compound & symmetry & case & theory & result \\
\hline
Zr4C2PS & P-6m2, #187 & - & r2SCAN & 4d-projected local density of states at the Fermi level per eV per zirconium atom 0.62; 2p-projected local density of states at the Fermi level per eV per carbon atom 0.079; 3p-projected local density of states at the Fermi level per eV per phosphorus atom 0.13; 3p-projected local density of states at the Fermi level per eV per sulfur atom 0.066 \\
ZrGeF6 & P2/c, #13 & hole-type charge carriers & r2SCAN + spin-orbit coupling & thermopower at 600 K for a doping level of 1e+18 cm⁻³ 753 uV/K; thermopower at 600 K for a doping level of 1e+19 cm⁻³ 555 uV/K; thermopower at 600 K for a doping level of 1e+20 cm⁻³ 358 uV/K; thermopower at 600 K for a doping level of 1e+21 cm⁻³ 172 uV/K \\
intermetallic ScHf2Zr4Ti & P4/mmm, #123 & - & r2SCAN & 3d-projected local density of states at the Fermi level per eV per scandium atom 1.04; 5d-projected local density of states at the Fermi level per eV per hafnium atom 1.09; 4d-projected local density of states at the Fermi level per eV per zirconium atom 1.31; 3d-projected local density of states at the Fermi level per eV per titanium atom 1.69 \\
Sr2Hf3S8 (strontium hafnium sulfide) & C2/m, #12 & - & DD-r2SCANH & calculated VBM–CBM gap 3.08 eV \\
Cu2ZnIn2S5 (copper zinc indium sulfide) & Cm, #8 & Li substituting for Zn (Li_Zn) & r2SCAN with HSE06 band edges & acceptor ionization energy (0/-) 0.52 eV; (0/-) acceptor level below the conduction band 0.63 eV \\
intermetallic Ni6PtGa & P4/mmm, #123 & - & PBEsol & incompressibility 218 GPa \\
RbSrIrH6 (rubidium strontium iridium hydride) & F-43m, #216 & on the lattice of CsSrIrH6 & HSE06+BSE & lowest dipole-allowed exciton energy 3.446 eV; index of refraction n at a wavelength of 589 nm accounting for electron-hole attraction 2.046 \\
monoclinic tantalum ditelluride & C2/m, #12 & - & r2SCAN+rVV10 & interlayer sliding barrier 3.79 meV Å⁻²; interlayer sliding barrier (at the harder gap if there are two) 3.79 meV Å⁻² \\
Cs2VBr4 (cesium vanadium bromide) & I4/mmm, #139 & - & r2SCAN+U+rVV10 & splitting between the top valence band and the next same-spin band 0.00 eV \\
BaAgAs (barium silver arsenide) & P63/mmc, #194 & - & r2SCAN+rVV10 & specific heat at constant volume at 298 K 0.228 J g⁻¹ K⁻¹ \\
intermetallic La2MgPd4Al3 & P-4m2, #115 & - & r2SCAN & elastic constant C11 117 GPa; elastic constant C12 76.1 GPa; elastic constant C13 86.0 GPa; elastic constant C33 114 GPa; elastic constant C44 24.0 GPa; elastic constant C66 6.6 GPa \\
NaCr3O8 (sodium chromium oxide) & C2/m, #12 & (001) slab, terminated by a half-occupied layer of Na over O & r2SCAN+U & local moment on the chromium atoms nearest the surface 0.06 μB \\
Sr2NiTaO6 (strontium nickel tantalum oxide) & Fm-3m, #225 & spins ferromagnetic & PBEsol & magnetization M 0.10 μB per atom \\
intermetallic Sr2Ni2In & Immm, #71 & - & r2SCAN & Ni–Ni nearest-neighbor distance 2.42 Å; shortest Ni–In bond length 2.70 Å; shortest Sr–Ni bond length 3.12 Å \\
Hf2PtAs (hafnium platinum arsenide) & P21/m, #11 & - & r2SCAN & number of electrons in occupied 5d states per Hf atom 3.0; band center ε_5d − EF of occupied Hf states -2.88 eV; number of electrons in occupied 5d states per Pt atom 8.7; band center ε_5d − EF of occupied Pt states -4.49 eV; number of electrons in occupied 4s states per As atom 1.5; band center ε_4s − EF of occupied As states -12.38 eV \\
double perovskite Sr2GdSbO6 & - & at 300 K & r2SCAN & κL,a 3.0 W/m·K; lattice thermal conductivity along the b axis 3.1 W/m·K; lattice thermal conductivity κl in the c direction 3.0 W/m·K \\
Ti3P (titanium phosphide) & Pm-3n, #223 & - & HSE06 & formation energy per atom -0.58 eV/atom \\
Mg4MnN4 (magnesium manganese nitride) & P-1, #2 & - & r2SCAN & splitting between the top valence band and the next same-spin band 1.05 eV \\
intermetallic Ag2Cu7Al3 & Imm2, #44 & (010) slab, 16.6 Å film & r2SCAN & WF 4.49 eV \\
Bi5O7(NO3) (pentabismuth heptaoxide nitrate) & P21/c, #14 & - & r2SCAN & m* of holes at 8° from the c-axis 7.3 mₑ; hole effective mass along [010] 13 mₑ; effective mass of holes at 8° to the bc-plane normal 22 mₑ \\
ScZrN2 (scandium zirconium nitride) & P4/mmm, #123 & neutral Sc vacancy (V_Sc), Sc-rich & r2SCAN & defect formation enthalpy ΔHf 3.97 eV \\
Mn2Fe(PO4)3 & C2/c & - & r2SCAN+U shifted to the HSE06 gap & refractive index n for 589 nm light polarised normal to (001) 2.07; index of refraction along b at a wavelength of 589 nm 2.09; index of refraction along a at a wavelength of 589 nm 2.24 \\
CdSnSbP & Cc & - & r2SCAN+rVV10 & m* of holes at 9° from the c-axis 0.13 mₑ; hole effective mass along [010] 0.42 mₑ; effective mass of holes at 9° to the bc-plane normal 0.54 mₑ \\
PbCd2O4 (lead cadmium oxide) & Pbam, #55 & - & r2SCAN & average Bader volume of Pb 13.7 Å^3; average Bader volume of Cd 14.5 Å^3; average Bader volume of O 12.8 Å^3 \\